Computed values

GGA-PBEsol run on GeLa8Si7 [No. 8] finished: cell volume = 796.3 Å³, number of atoms in the cell = 32, volume per atom = 24.89 Å³
GGA-PBE run on Co8Fe4Ge3Zn [No. 166] finished: cell volume (hexagonal axes, Z = 3) = 563.5 Å³, volume per atom = 11.74 Å³